formula  space group  method  result
Sr2RhPt3As4  P-4m2, No. 115  r2SCAN  unit cell volume 197.5 Å³; number of formula units Z 1; volume per atom 19.75 Å³
FrMg4P3  P4/mmm  r2SCAN+rVV10  volume of the conventional unit cell (8 atoms) 201.7 Å³; volume per atom 25.21 Å³
ZnZrF6  R-3, No. 148  r2SCAN  conventional cell volume (hexagonal axes) 352.1 Å³; number of atoms in the cell 24
PdNi6Sn4  P3m1  MACE-MPA-0 (machine-learned potential)  conventional cell volume 168.7 Å³; number of formula units Z 1
Sr4Cl3FAt4  I-42m, No. 121  HSE06+D3  conventional cell volume (24 atoms) 761.3 Å³
HfCoSi  F-43m, No. 216  SevenNet-0 (machine-learned potential)  cell volume 192.6 Å³; number of formula units Z 4
Y4CoGe8  Pmm2, No. 25  r2SCAN  cell volume V 263.1 Å³; number of atoms in the cell 13
Ge2O3H2  R-3  PET-MAD-S 1.6+D3(BJ) (machine-learned potential)  cell volume (hexagonal axes) 1120 Å³; number of atoms in the cell 84
Fe2CoNi3  Cmmm, No. 65  EAM (force field)  cell volume (Z = 2) 134.3 Å³
PdPt7Ge2  Cm, No. 8  optB86b-vdW  unit-cell volume (20 atoms) 325.6 Å³
Pd6AlSe2  I4mm, No. 107  r2SCAN  unit cell volume (18 atoms) 305.3 Å³
TiMo3B4  Pmm2, No. 25  HSE06  unit cell volume (Z = 1) 81.01 Å³
Co2Sn3  P-3m1, No. 164  AM05  conventional cell volume (Z = 1) 86.17 Å³; volume per atom 17.23 Å³
CsNbO(SO4)2  Pnma  r2SCAN  conventional cell volume (52 atoms) 830.4 Å³
ZrIrSi  Pnma, No. 62  LDA  cell volume V 186.0 Å³; number of formula units Z 4
Mg3La3AlGa2Si3  C2  r2SCAN+SOC  unit cell volume 567.8 Å³; number of atoms in the cell 24